First-principles data

We ran r2SCAN+rVV10 on BaLaBi (I4/mmm, tetragonal) and found that its energy above hull (E_hull) is 24 meV per atom, its cohesive energy per atom is 3.96 eV/atom, its electronic density of states at the Fermi level N(EF) is 0.87 per eV per atom, its bare Sommerfeld coefficient is 6.15 mJ/(mol K²), its ρ is 6.81 g cm⁻³ and its formation enthalpy with spin-orbit coupling is -0.946 eV/atom. When CaTaRh (P4/nmm) is calculated with DFT (r2SCAN), the energy above hull (E_hull) is 70 meV per atom, the cohesive energy per atom is 5.49 eV/atom, the electronic density of states at the Fermi level N(EF) is 0.56 per eV per atom, the bare Sommerfeld coefficient is 3.99 mJ/(mol K²), the ρ is 7.70 g cm⁻³ and the formation enthalpy with spin-orbit coupling is -0.330 eV/atom. We ran PBEsol+DMFT on a Pt4NiAg(101) slab (P4/mmm, tetragonal) (film 8.0 angstroms in thickness) and found that its Sommerfeld parameter γ is 31.638 mJ/(mol K²). We ran r2SCAN, harmonic, at constant volume on Zn2Pt2SnO8 (Pnnm, orthorhombic) and found that its CV(298 K) from r2SCAN harmonic phonons is 240 J/(mol K). When CaTiSb2 (R-3m, rhombohedral) is calculated with r2SCAN+rVV10, the energy above hull (E_hull) is 48 meV per atom, the cohesive energy per atom is 3.99 eV/atom, the electronic density of states at the Fermi level N(EF) is 0.29 per eV per atom, the bare Sommerfeld coefficient is 2.76 mJ/(mol K²), the ρ is 5.30 g cm⁻³ and the formation enthalpy with spin-orbit coupling is -0.809 eV/atom. We ran PET-MAD, harmonic, on a structure that the potential relaxed and DFT didn't on SrAgAl (Pmma) and found that its upper-to-lower edge frequency ratio of the lowest phonon band gap (machine-learning potential, 1 if no gap) is 1.07, its zero-point energy from a machine-learned potential is 23.3 meV per atom and its S_vib (298 K, MLIP) is 122.7 J/(mol K). When Sc2Ga2Al3 (C2/m, monoclinic) is calculated with DFT (r2SCAN), the energy above hull (E_hull) is 52 meV per atom, the cohesive energy per atom is 3.99 eV/atom, the electronic density of states at the Fermi level N(EF) is 0.45 per eV per atom, the bare Sommerfeld coefficient is 7.42 mJ/(mol K²) and the ρ is 4.13 g cm⁻³. When Hf2NbRh (P4/mmm, tetragonal) is calculated with DFT (r2SCAN), the energy above hull (E_hull) is 32 meV per atom, the cohesive energy per atom is 6.61 eV/atom, the electronic density of states at the Fermi level N(EF) is 0.87 per eV per atom, the bare Sommerfeld coefficient is 8.16 mJ/(mol K²), the ρ is 12.43 g cm⁻³ and the formation enthalpy with spin-orbit coupling is -0.465 eV/atom. When In5Ga2Sn5 (C2/m, monoclinic) is calculated with DFT (r2SCAN), the energy above hull (E_hull) is 128 meV per atom, the cohesive energy per atom is 2.70 eV/atom, the electronic density of states at the Fermi level N(EF) is 0.46 per eV per atom, the bare Sommerfeld coefficient is 13.0 mJ/(mol K²), the ρ is 7.06 g cm⁻³ and the formation enthalpy with spin-orbit coupling is 0.130 eV/atom. We ran DFT (r2SCAN) on SrMg2Ag2 (I4/mmm) and found that its energy above hull (E_hull) is 8 meV per atom, its cohesive energy per atom is 2.41 eV/atom, its electronic density of states at the Fermi level N(EF) is 0.55 per eV per atom, its bare Sommerfeld coefficient is 6.45 mJ/(mol K²) and its ρ is 4.70 g cm⁻³. When Ag3SbO4 (P41, tetragonal) (element: Ag) is calculated with r2SCAN, harmonic, the band-edge frequency ratio f_upper/f_lower of the first phononic bandgap calculated with r2SCAN (1 if no gap exists) is 1.02, the r2SCAN zero-point vibrational energy is 49.5 meV per atom, the S_vib(298 K, r2SCAN) is 245.6 J/(mol K), the average vibrational frequency of Ag (r2SCAN) is 86 cm^-1 and the average force constant of the Ag atoms from the r2SCAN meta-GGA is 72 N/m. We ran PBEsol+DMFT on Pd2GaS3 (Cm, monoclinic) and found that its Sommerfeld parameter γ is 2.730 mJ/(mol K²).